* Cd$_{2}$MgZnSTe$_{3}$ (Cm): PBEsol electron band mass 0.12 mₑ
* Mn$_{12}$O$_{7}$F$_{17}$ (P1): r2SCAN+U electron band mass 5.20 mₑ
* Cs$_{2}$Pb(NO$_{3}$)$_{2}$Cl$_{2}$ (I4$_{1}$/amd): r²SCAN electron band mass 3.50 mₑ
* Au$_{2}$ZnSiTe$_{4}$ (I-42m): MGGAC electron band mass 0.09 mₑ
* GdHoCu$_{2}$O$_{2}$Se$_{2}$ (P4mm): r²SCAN electron band mass 0.29 mₑ
* KRuIrO$_{6}$ (P312): r²SCAN electron band mass 8.60 mₑ
* SbNSe (P2$_{1}$/c): r2SCAN+rVV10 electron band mass 0.79 mₑ